Calculations on free carriers (electrons) in spinel Zr3N4 with r²SCAN + spin-orbit coupling (remark: The undoped crystal's own electrons and holes change the coefficient by 10 μV/K or more up to 10¹⁸ per cm³ at 900 K, and the second set's often at heavier doping and lower temperature too. Those values hang on the gap, and on giving electrons and holes the same relaxation time. r2SCAN usually makes a gap too narrow. HSE06 gives these bands a gap of 1.59 eV) yield a highest power factor over relaxation time (300 K) of 5.5 ×10¹⁰ W/(m K² s), a highest power factor over relaxation time (600 K) of 15 ×10¹⁰ W/(m K² s) and a highest power factor over relaxation time (900 K) of 28 ×10¹⁰ W/(m K² s). With r²SCAN+rVV10, we obtain for Na2Pb3NpSe6 in C2/m, monoclinic a field gradient Vzz (Na) of -0.191 ×10²¹ V/m², a field gradient's asymmetry (Na) of 0.56, a quadrupole coupling size (Na) of 0.481 MHz and a highest NQR line (Na) of 0.253 MHz. Calculations on YAg2InS4 in Imma, orthorhombic with r2SCAN yield a nearest neighbours (In–S) of 2.63 Å, a nearest neighbours (Ag–S) of 2.69 Å and a nearest neighbours (Y–S) of 2.74 Å. Calculations on CuRhS2 in R-3m with HSE06 + spin-orbit coupling yield a undoped conductivity over relaxation time (900 K) of 0.00090 ×10¹⁸ per Ω m s. With r2SCAN, we obtain for MgZn3Ga2P2N8 in P1 a formation energy of -0.7 eV per atom. With r²SCAN+rVV10, we obtain for RbEuS2 in R-3m, rhombohedral a colour CIELAB (L*) of 42, a colour CIELAB (a*) of 2, a colour CIELAB (b*) of -8 and a colour CIELAB (C*) of 8. With r²SCAN+rVV10, we obtain for C15H14Cl2CuN6O2 in P-1, triclinic a field gradient Vzz (Cu) of -16.4 ×10²¹ V/m², a field gradient's asymmetry (Cu) of 0.40, a quadrupole coupling size (Cu) of 87.2 MHz and a highest NQR line (Cu) of 44.7 MHz. Calculations on K2RhN2 in P-3m1, trigonal with r2SCAN yield an interband ε2 (0.5 eV) of 0.38, an interband ε2 (0.75 eV) of 0.00, an interband ε2 (1 eV) of 0.00, an interband ε2 (1.25 eV) of 0.00, an interband ε2 (1.5 eV) of 0.00 and an interband ε2 (2 eV) of 1.3. With r²SCAN+rVV10, we obtain for KOH·4H2O in P2_1/c, monoclinic a mean electron effective mass of 0.52 electron masses. Calculations on TeSe2 in R-3m with r²SCAN+rVV10 yield a gap slope with pressure of -143 meV/GPa, a calculated gap slope with log volume of 3.80 eV, a calculated least direct gap slope with log volume of 3.80 eV and a hydrostatic bulk modulus of 26.5 GPa. Calculations on La2NiSe4 in Fmmm with r²SCAN0 yield a largest spin moment on one atom of 1.435 μB. With r²SCAN+rVV10, we obtain for Ba2AuBi3 in Pmm2, orthorhombic a states at the Fermi level per eV per atom of its element (Ba 5d) of 0.27, a states at the Fermi level per eV per atom of its element (Au 5d) of 0.058, a states at the Fermi level per eV per atom of its element (Bi 6s) of 0.042 and a states at the Fermi level per eV per atom of its element (Bi 6p) of 0.44.